Cs2SnI6 in No. 225; r2SCAN+rVV10; convex hull distance ΔE_hull: 0.0 meV per atom; crystal binding energy relative to isolated atoms: 2.61 eV/atom; D_calc: 4.86 g/cm^3; heat of formation with spin-orbit effects included: -1.075 eV/atom
Cs2RbNbSe4 in No. 14; HSEsol; computed Eg (direct): 2.89 eV; computed energy gap including spin-orbit interaction: 2.86 eV; D_calc: 4.24 g/cm^3; formation energy ΔEcp relative to the most competing phases: 0 meV per atom
La5GaSe8 in I-4, holes; HSE06 + SOC; maximum PF/τ at 300 K: 9.7 ×10¹⁰ W/(m K² s); maximum PF/τ at 600 K: 20 ×10¹⁰ W/(m K² s); maximum PF/τ at 900 K: 25 ×10¹⁰ W/(m K² s)
Ti2GeO6 in No. 141; DFT-HSE06; computed Eg (direct): 4.07 eV
Ba8SnGe2 in No. 12; DFT-r2SCAN; electronic density of states N(EF) with SO coupling: 0.37 per eV per atom
K3DyBi2Se6 in No. 12; r2SCAN+rVV10; effective mass of electrons: 0.52 m0
Ba3Te2O9 in No. 194, hydrogen interstitial (H_i); DD-RSH-CAM; ε(+/−) − Ev: 4.56 eV; Ec − ε(+/−): 1.75 eV
TiMo3 in No. 71; PET-OMAD-S (machine-learned potential); enthalpy of formation: -0.15 eV/atom
NaAgTcCl6 in No. 163; DFT-r2SCAN; mean Tc spin moment together with the spin it induces in its surroundings: 3 Bohr magnetons
Po2Bi2S, 2D sheet, bilayer, 0° twist, Po atop S; r2SCAN+D4; interlayer binding energy Eb of the two sheets: 0.282 J/m²
RuIrO3 in No. 10; DFT-r2SCAN; maximum atomic magnetic moment μ_max: 0.47 Bohr magnetons; Js: 0.01 T; spin polarization ratio at the Fermi energy (absolute value): 1 %
ScHf3Zr2 in No. 189; DFT-PBEsol; enthalpy of formation: -0.02 eV/atom
cubic RuAl(100)/trigonal SiTe2(01-11) interface; r2SCAN+rVV10; work of separation: 4.53 J/m²; shortest film–substrate distance: 2.28 Å; work function difference (film minus the substrate): -0.14 eV
GaAs, arsenic–zinc defect pair (As_Ga–Zn_Ga); DFT-r2SCAN; ε(+/0) − Ev: 0.47 eV; ε(0/−) − Ev: 0.86 eV
La2ScIn in No. 11; DFT-r2SCAN; ωp: 1.44 eV; rms Fermi velocity ⟨v_F²⟩^(1/2): 1.84 ×10⁵ m/s; λ × ρ0: 47.2 ×10⁻¹⁶ Ω m²; ħω_p,min: 1.14 eV; ωp,max: 1.82 eV; resistivity scaling figure of merit ρλ for the best axis: 31.4 ×10⁻¹⁶ Ω m²
GaSI in No. 29; r2SCAN shifted to the HSE06 gap + SOC; threshold energy for direct absorption of 1 per micrometer: 3.01 eV; computed excess of the optical onset over the energy gap: 0.07 eV; threshold energy for direct absorption of 10 per micrometer: 3.64 eV; direct-transition absorption coefficient α(589 nm): 0.00 per μm; ideal solar cell efficiency for a 0.5 μm thick absorber with direct absorption only: 4.4 %
La3Ru in No. 62; DFT-r2SCAN; plasma frequency ωp: 1.8 eV; rms Fermi velocity: 0.19 ×10⁶ m/s; logarithmic average phonon frequency ω_log: 6.5 meV; λ-weighted rms phonon frequency √⟨ω²⟩: 7.9 meV; product λ⟨ω²⟩ of electron-phonon coupling strength and mean-square phonon energy: 72 meV²; λ-weighted median phonon energy: 6.5 meV
TiAu4 in No. 87, (101) surface, terminated by Au over Au; DFT-r2SCAN; WF: 5.01 eV
Sc2CoAl8 in No. 123, (001) surface, terminated by ScAl over 2 Al and Co; DFT-r2SCAN; WF: 3.97 eV
Hf2Ta2Pd in I4/mmm; DFT-r2SCAN; mean Hf Bader volume: 15.6 Å^3; mean Ta Bader volume: 19.8 Å^3; mean Pd Bader volume: 22.4 Å^3
ErZn12 in No. 139; DFT-r2SCAN; plasma frequency ωp: 5.9 eV; rms Fermi velocity: 1.09 ×10⁶ m/s; spin-summed density of states at the Fermi energy: 0.17 per eV per atom; electron–phonon mass-enhancement parameter λ: 0.29; transport electron-phonon coupling constant: 0.30; median phonon energy weighted by α_tr²F(ω)/ω: 12 meV
Sc2Ir5SiB2 in No. 127; r2SCAN + SOC (remark: The undoped crystal's own electrons and holes change the coefficient by 10 μV/K or more up to 10²¹ per cm³ at 300 K, up to 10²¹ at 600 K and up to 10²¹ at 900 K, and the second set's often at heavier doping and lower temperature too. Those values, of which some even have their sign reversed, hang on the overlap, and on giving electrons and holes the same relaxation time. r2SCAN can close a real gap. HSE06 gives these bands no gap); Seebeck coefficient α at 300 K without doping: -20 uV/K; Seebeck coefficient α at 600 K without doping: -38 uV/K; Seebeck coefficient α at 900 K without doping: -53 uV/K
KCdMnCl6 in C2/c; r2SCAN+U+rVV10; principal EFG component Vzz at the K site: -1.18 ×10²¹ V/m²; asymmetry parameter η of the K EFG tensor: 0.37; unsigned quadrupole coupling constant (QCC) of K: 1.72 MHz; K NQR frequency ν_NQR (highest line): 0.881 MHz; principal EFG component Vzz at the Cd site: 6.36 ×10²¹ V/m²; asymmetry parameter η of the Cd EFG tensor: 0.68
amorphous Hf–Ta–Al–O (18.4 at.% Hf, 8.9 at.% Ta, 5.6 at.% Al and 67.2 at.% O); r2SCAN+rVV10 (remark: a learned potential made the glass; this method failed its lab check; its conductivities tend to be low); thermal conductivity at 100 K from Allen-Feldman theory: 0.368 W m-1 K-1; thermal conductivity at 150 K from Allen-Feldman theory: 0.510 W m-1 K-1; thermal conductivity at 200 K from Allen-Feldman theory: 0.621 W m-1 K-1; thermal conductivity at 250 K from Allen-Feldman theory: 0.705 W m-1 K-1; thermal conductivity at 400 K from Allen-Feldman theory: 0.849 W m-1 K-1; thermal conductivity at 500 K from Allen-Feldman theory: 0.895 W m-1 K-1
WSeS in P-6m2, electrons; r2SCAN + SOC (remark: The undoped crystal's own electrons and holes change the coefficient by 10 μV/K or more up to 10¹⁹ per cm³ at 900 K, and the second set's often at heavier doping and lower temperature too. Those values hang on the gap, and on giving electrons and holes the same relaxation time. r2SCAN usually makes a gap too narrow. HSE06 gives these bands a gap of 0.98 eV); thermoelectric power at 600 K and a carrier density of 1e+18 cm⁻³: -564 uV/K; thermoelectric power at 600 K and a carrier density of 1e+19 cm⁻³: -373 uV/K; thermoelectric power at 600 K and a carrier density of 1e+20 cm⁻³: -180 uV/K; thermoelectric power at 600 K and a carrier density of 1e+21 cm⁻³: -74 uV/K
Zn2SnSiN4 in No. 31, aluminum incorporated on the silicon sublattice (Al_Si), atomic chemical potentials pinned by the products of host decomposition; r2SCAN with HSE06 band edges (remark: further charges may be stable); formation energy for EF in the middle of the band gap: 0.79 eV
As2Sb2S3Se3 in No. 160; HSE06+D3(BJ); effective mass of electrons: 0.29 m0
YCu6Si2 in No. 123, (112) surface; RPBE; E_ads(H) from RPBE: -0.192 eV
Sr2NpSe4 in Pbam; r2SCAN+rVV10; convex hull distance ΔE_hull: 20 meV per atom; crystal binding energy relative to isolated atoms: 4.85 eV/atom; D_calc: 5.79 g/cm^3; heat of formation with spin-orbit effects included: -2.043 eV/atom
β-Tl2TeO3, fluorine incorporated on the oxygen sublattice (F_O), Wyck. 4e, frac. coords 0.11 0.7 0.34, defect's lowest-energy growth limit; r2SCAN+rVV10 with HSE06 band edges; formation energy for EF in the middle of the band gap: 0.27 eV
NpBr2Cl3 in No. 44, Np-237 Mossbauer data; r2SCAN+rVV10; Np Mössbauer isomer shift with respect to NpAl2: -20 mm/s
BaCrF5 in No. 19; r2SCAN+U and HSE06; second-order elastic constant C11: 55.7 GPa; second-order elastic constant C12: 37.5 GPa; second-order elastic constant C13: 29.7 GPa; second-order elastic constant C22: 79.4 GPa; second-order elastic constant C23: 37.6 GPa; second-order elastic constant C33: 125 GPa